| Formula | Space group | System | observed | Method | Result |
|---|---|---|---|---|---|
| CaMn2C2 | Fddd | spins ferromagnetic | - | r2SCAN | magnetic moment 0.6 μB/atom |
| Cs2Pt3S4 | Fmmm | - | - | r²SCAN+rVV10 | elastic constant (C11) 77.4 GPa; elastic constant (C12) 43.2 GPa; elastic constant (C13) 15.0 GPa; elastic constant (C22) 79.0 GPa; elastic constant (C23) 17.8 GPa; elastic constant (C33) 29.5 GPa |
| Sr2CoN | No. 123 | - | - | HSE06 | calculated band gap 0.0 eV |
| Sr2LuRuO6 | P21/c | - | - | r2SCAN | formation energy -2.7 eV/atom |
| CrTeSe4 | No. 12 | - | - | r²SCAN+rVV10 | electrons per atom (filled shells, Cr 3d) 4.8; band centre from the Fermi level (filled shells, Cr 3d) -2.25 eV; electrons per atom (filled shells, Te 5s) 1.9; band centre from the Fermi level (filled shells, Te 5s) -12.20 eV; electrons per atom (filled shells, Te 5p) 3.2; electrons per atom (filled shells, Se 4p) 4.4 |
| Ca4H5Si3B5O20 | No. 1 | - | Ca4H5Si3B5O20 (bakerite, P21/c): refractive index 1.642 (polycrystal, at 589 nm, mean index of biaxial mineral); Ca4H5Si3B5O20 (bakerite, P21/c): size of the birefringence 0.03 (at 589 nm, natural sample) | r²SCAN shifted to the HSE06 gap | refractive index at long wavelengths 1.64; electronic permittivity 2.70; refractive index at 589 nm 1.65; birefringence at long wavelengths 0.024; birefringence at 589 nm 0.025; Abbe number 86 |
| Ta3Be2B4 | No. 12 | - | - | r2SCAN | mean Bader basin volume (Ta) 12.3 Å³; mean Bader basin volume (Be) 2.1 Å³; mean Bader basin volume (B) 11.3 Å³ |
| Ag2HgBr2I2 | No. 1 | - | - | PET-OMat-S (machine-learned potential) | lowest optical phonon at the zone centre (negative if imaginary) 25.92 cm⁻¹ |
| Y3VPd12 | No. 123 | - | - | r2SCAN | magnetic moment 0.0 μB/atom |
| Ac2U2O7 | No. 227 | - | - | r²SCAN+U | energy above hull 0.0 meV/atom; density 9.28 g/cm³ |
| Tl3MgIn3Br8 | No. 166 | - | - | r²SCAN+rVV10 | electron effective mass 0.30 m_e |
| Pd5AlTe | No. 123 | - | - | r2SCAN | permittivity at 633 nm (ε1) -13; permittivity at 633 nm (ε2) 24 |
| γ-Cu9In4 | - | - | - | r2SCAN | shear modulus 54.5 GPa; Young's modulus 142 GPa; Poisson ratio 0.30; density 9.11 g/cm³; hydrostatic bulk modulus 121 GPa; universal anisotropy index 0.00 |
| Ta4Zr2C3 | No. 157 | - | - | PBEsol | formation energy -0.6 eV/atom |
| SrSnTeO6 | No. 149 | - | - | r2SCAN | strongest infrared line 527 cm-1; strongest infrared line's intensity 2421 km/mol; total infrared intensity 5192 km/mol; highest polar longitudinal frequency 708 cm-1 |
| Zn5In2Te8 | P2 | (001) surface | - | r²SCAN+rVV10 | surface ionization energy 5.2 eV |